LiNiFeO4 (space group C2/m) was studied in r2SCAN, where its calculated least direct gap equals 0.64 eV.
SrHgHf2O6 (space group Imm2) was studied in r2SCAN+rVV10, where its energy of formation equals -3.1 eV/atom.
monoclinic ordered Na$_{0.5}$Li$_{0.5}$GdO$_2$ (space group P2/c) was studied in r2SCAN, where its volume equals 14 Å³/atom.
trigonal InAuPdSn (space group P3m1) was studied in PBEsol, where its energy of formation equals -0.4 eV/atom.
rock-salt LaSe (biaxially strained by +1.5% in the (001) plane) was studied in PBEsol, where its density equals 6.460 g/cm³, its mean distance to the nearest neighbour equals 3.001 Å, its shortest distance from Se to its first shell of neighbours equals 3.001 Å, its longest distance from Se to its first shell of neighbours equals 3.055 Å and its strain normal to the (001) plane equals -0.284 %.
hexagonal FrLaO$_2$ (space group P6$_3$/mmc) was studied in r2SCAN, where its electronic permittivity by r2SCAN equals 4.04.
ZnO (space group F-43m) (at 3 GPa) was studied in PBEsol on HSE06 bands with spin–orbit coupling, where its electron mobility at 300 K (mean over directions) equals 284.7 cm²/(V s). When ZnO (wurtzite, P63mc) at ambient pressure is measured, the electron mobility is 200 cm²/(V s) (bulk).
2H-SiC (space group P63mc) (+3% biaxial strain in the (0001) plane, other dimensions held) was studied in GFN1-xTB (tight binding), where its energy relative to the unstrained cell equals 30.82 meV/atom and its mean in-plane stress, positive in tension equals 13.65 GPa.
Within PBEsol, alpha-Si$_3$N$_4$ (+1.5% axial strain along [1$\bar{1}$00] at fixed cross-section) (remark: doubtful) is found to have a hole mass (harmonic mean over directions) of 1.351 m_e.
KLiP2O6 (space group P21) was studied in r2SCAN, where its density equals 2.38 g/cm³, its energy above competing phases equals 29 meV/atom and its cohesive energy equals 5.06 eV/atom.
Within PBE, rhombohedral Co$_2$S$_3$ (space group R$\bar{3}$c) is found to have a density of 5.06 g/cm³, an energy above competing phases of 2 meV/atom, a cohesive energy of 4.27 eV/atom and a states at Fermi level of 0.15 per eV per atom. Measurements on Co2S3 (phase not stated) find a density of 4.8 g/cm³ (cubic crystals).
shandite-type Ni$_3$In$_2$Se$_2$ (compare: mixture) was studied in LDA against the same mixture, where its energy in LDA above the mixture of its competing phases equals -94 meV per atom.